r²SCAN+rVV10 run on amorphous As21Sb16Se50Te13 (remark: a learned potential made the glass; this method failed its lab check; its conductivities tend to be low) finished: κ at 300 K in the Allen-Feldman model = 0.148 W/(m K), thermal diffusivity at 300 K = 0.113 mm²/s